Computed values

compound  space group  system  theory  γ [mJ/(mol K²)]
monoclinic Bi2 Cu1 S4  C2/m  -  PBEsol+DMFT  10.864
Sc5Co  C2/m  (100) surface, 5.1 Å film  PBEsol+DMFT  22.698
hexagonal Al3 Ir2 Mg3 Rh1  P-62m  -  PBEsol+DMFT  9.135
rhombohedral Ga5 Ni2 Rh1 Ru2  R-3m  -0.5% [0001] uniaxial strain  PBEsol+DMFT  10.07